Formula	Space group	Functional	Remark	Magnetic moment [μB/formula unit]
Ta<sub>2</sub>Fe<sub>3</sub>Ni	R-3m, No. 166	PBEsol	another spin order may be lower	2.93
Rb5EuMo4O16	P2/m	r2SCAN	-	6.00
B4 ZnO	-	B3LYP	-	0.00
Mn<sub>5</sub>FeGe<sub>2</sub>	Amm2, No. 38	LDA (VWN)	another spin order may be lower	14.00